Calculated properties

We ran HSE06 on substitutional P on the O site (P_O) in rhombohedral silver fulminate (AgNCO) (1-in-6 replacement) and found that its computed widest gap near the Fermi level is 1.841 eV and its computed gap between filled and empty levels is 0.000 eV.
When neutral Sb on the Te site (Sb_Te) (site 5 of 9) in InSb5Te9 (No. 1) (30-site supercell) is calculated with HSE06+D3(BJ), the computed widest gap near the Fermi level is 0.337 eV and the computed gap between filled and empty levels is 0.000 eV.
When neutral Mg on the Be site (Mg_Be) in MgBeSi2As4 (No. 82) (64-site supercell) is calculated with revPBE0, the computed widest gap near the Fermi level is 2.536 eV and the computed gap between filled and empty levels is 2.536 eV.
When a neutral K vacancy (6-fold site) in K3TcC4N4O2 (P-1) (28-atom cell) is calculated with PBE0, the computed widest gap near the Fermi level is 2.784 eV, the computed gap between filled and empty levels is 0.000 eV, the net spin moment of the cell is 1 μB and the largest spin moment on one atom is 0.243 μB.
When W2Mo2S5Te3 (No. 6) is calculated with vdW-DF3-opt1, the computed widest gap near the Fermi level is 0.522 eV and the computed gap between filled and empty levels is 0.522 eV.
When Ba2AlTaO6 (Fm-3m) is calculated with optB88-vdW, the computed widest gap near the Fermi level is 3.600 eV and the computed gap between filled and empty levels is 3.600 eV.
We ran HSE06 on Cd4Zn4S5Te3 (No. 156) and found that its computed widest gap near the Fermi level is 0.625 eV and its computed gap between filled and empty levels is 0.625 eV.
We ran DD-r2SCANH on a neutral Cl vacancy defect (Vac_Cl) (5-fold site) in Cs2InCl5 (No. 107) (32-site supercell) (remark: doubtful) and found that its computed widest gap near the Fermi level is 3.507 eV.